Calculated properties

Crystal  Space group  System  Method  Remark  Result
MgTi2O2(PO4)2  P21/c  Ti-on-Mg antisite defect (Ti_Mg)  r2SCAN with HSE06 band edges  further charges may be stable  zero phonon line (hole capture at charge +1) 3.07 eV; relaxation energy (hole capture at charge +1) 0.86 eV; mean phonon energy (hole capture at charge +1) 98 meV; lower bound on the Huang Rhys factor (hole capture at charge +1) 8.8; classical barrier to nonradiative capture (hole capture at charge +1) 1.43 eV; emission peak if radiative (hole capture at charge +1) 2.22 eV
Pd6InO8  Fm-3m  -  DFT-r2SCAN  -  permittivity at 633 nm (ε1) 12; permittivity at 633 nm (ε2) 2.3
La3InO6  Cmc21  electron transport  r2SCAN+SOC  -  highest power factor over relaxation time (300 K) 3.0 ×10¹⁰ W/(m K² s); highest power factor over relaxation time (600 K) 8.1 ×10¹⁰ W/(m K² s); highest power factor over relaxation time (900 K) 14 ×10¹⁰ W/(m K² s)
NbVF6  P-1  -  r2SCAN+U  -  mean on site force constant (Nb) 512 N/m; mean on site force constant (V) 254 N/m; mean on site force constant (F) 118 N/m
Co2AsTe  P-6m2  -  DFT-r2SCAN  -  electrons per atom (filled shells, Co 3d) 7.8; band centre from the Fermi level (filled shells, Co 3d) -2.23 eV; electrons per atom (filled shells, As 4s) 1.8; band centre from the Fermi level (filled shells, As 4s) -11.35 eV; electrons per atom (filled shells, As 4p) 3.7; band centre from the Fermi level (filled shells, As 4p) -3.92 eV
LaNiRhGaAs  P4/nmm  -  DFT-r2SCAN  -  reflectance (450 nm) 44 %; reflectance (550 nm) 50 %; reflectance (633 nm) 51 %; reflectance (650 nm) 52 %
YbRu2Ir2Sb12  C2/m  -  DFT-r2SCAN  -  computed band gap 0.00 eV
HgGeTe  P3m1  (01-11) surface  r2SCAN+rVV10  -  surface energy 0.37 J/m2
Tl3TiF6  Immm  -  r2SCAN+U  -  volume 19.6 Å³/atom
amorphous Si77Al23 oxynitride with 28% N  -  -  r2SCAN+rVV10  a learned potential made the glass  density 2.698 g/cm³; Young's modulus 127.075 GPa; mean coordination of the cations 4.040; mean bond length 1.701 Å; formation energy -2.388 eV/atom
costibite cobalt sulfoantimonide  -  -  HSE06+SOC  -  undoped conductivity over relaxation time (300 K) 2.2e-05 ×10¹⁸ per Ω m s; undoped conductivity over relaxation time (600 K) 0.021 ×10¹⁸ per Ω m s; undoped conductivity over relaxation time (900 K) 0.28 ×10¹⁸ per Ω m s
carbon (C)  Fd-3m  P-Si pair (P_C–Si_C)  DFT-HSE06  -  transition level above valence band (+1/-1) 4.64 eV; transition level below conduction band (+1/-1) 0.66 eV
rhodium monogermanide (RhGe)  Pnma  -  DFT-r2SCAN  -  elastic constant (C11) 336 GPa; elastic constant (C12) 138 GPa; elastic constant (C13) 134 GPa; elastic constant (C22) 159 GPa; elastic constant (C23) 158 GPa; elastic constant (C33) 271 GPa
TeSe3O  P1  (010)-plane biaxial strain: -2%  MACE-MPA-0 (machine-learned potential)  -  volume 28.1 Å³/atom
PrAl2Si2  P-3m1  -  DFT-r2SCAN  -  unscreened plasma energy of free electrons 4.45 eV; least unscreened plasma energy over polarisations 1.90 eV; lowest plasmon 14.79 eV; interband onset 0.38 eV; sunlight absorbed by an opaque piece 49 %; daylight through a 10 nm film 27 %
SrIn2Se4  Fddd  substitutional Nd on the Sr site (Nd_Sr), Wyckoff 8a (0.12, 0.12, 0.12), at the chemical potential limit that most favors the defect  r2SCAN+rVV10 with HSE06 band edges  further charges may be stable  formation energy with Fermi level in mid gap 0.04 eV